formula & symmetry & method & unit cell volume (hexagonal axes, Z = 3) [Å³] \\
\hline
BaPb2P2O8 & R3m & OFR2 & 540.9 \\